First-principles data

compound	space group	case	theory	result
NiSrGe3	#107	(100) facet, 6.5 Å slab	r²SCAN+rVV10	work function 3.93 eV
ZnScAlS4	Imma	at 300 K	r²SCAN	lattice thermal conductivity (a) 7.7 W/(m K); lattice thermal conductivity (b) 7.7 W/(m K); lattice thermal conductivity (c) 7.6 W/(m K)
PtCoTeO6	#102	-	r²SCAN+U	field gradient Vzz (Co) -11.4 ×10²¹ V/m²; field gradient's asymmetry (Co) 0.13; quadrupole coupling size (Co) 116 MHz; highest NQR line (Co) 24.8 MHz; field gradient Vzz (Te) 2.27 ×10²¹ V/m²; field gradient's asymmetry (Te) 0.63
C22H24N2O18	P-1	-	r²SCAN+rVV10	mean electron mass 4.50 m_e
CdGeN2 (cadmium germanium nitride)	#122	electron transport	r²SCAN+SOC	highest power factor over relaxation time (300 K) 1.5 ×10¹⁰ W/(m K² s); highest power factor over relaxation time (600 K) 4.1 ×10¹⁰ W/(m K² s); highest power factor over relaxation time (900 K) 7.5 ×10¹⁰ W/(m K² s)
Al2CuBa	#166	-	r²SCAN	interband ε2 (3 eV) 12; interband ε2 (5 eV) 5.7
La4As3	I-43d	-	r²SCAN	superconducting gap 0.89 meV; gap spread 25 %; London penetration depth 120 nm; coherence length 27 nm; Sommerfeld coefficient with phonon enhancement 35 mJ/(K² mol of formula units); states of both spins at Fermi level 1.12 per eV per atom
SnPd3Sc2	#164	-	r²SCAN	interband ε2 (0.5 eV) 93; interband ε2 (0.75 eV) 55; interband ε2 (1 eV) 42; interband ε2 (1.25 eV) 25; interband ε2 (1.5 eV) 12; interband ε2 (2 eV) 10
Sn2AgCu2	#164	-	AM05	volume 18.4 Å³/atom
cubic Fe3Si(110)/monoclinic Bi2In4S9(001)	-	-	r²SCAN+rVV10	shortest distance across 2.23 Å; interface dipole 0.379 eV
AcSbS	#129	-	r²SCAN+rVV10	unscreened plasma energy of free electrons 4.97 eV; least unscreened plasma energy over polarisations 0.23 eV; lowest plasmon 12.48 eV; plasmonic quality −ε1/ε2 at 633 nm 0.08; sunlight absorbed by an opaque piece 48 %
AuCuSc4C2	#187	-	r²SCAN	unscreened plasma energy of free electrons 2.92 eV; least unscreened plasma energy over polarisations 2.22 eV; lowest plasmon 12.74 eV; sunlight absorbed by an opaque piece 51 %; daylight through a 10 nm film 19 %; width of hyperbolic range 0.00 eV